Computed values

Within PBEsol, As$_{3}$In$_{3}$MgTe in C2/m, monoclinic is found to have a volume of the unit cell of 1862 Å³ and a number of atoms in the cell of 64. Within r2SCAN, NbO$_{4}$Ta in P2/c, monoclinic is found to have a volume of the unit cell of 141.0 Å³, a number of formula units Z of 2 and a volume per atom of 11.75 Å³.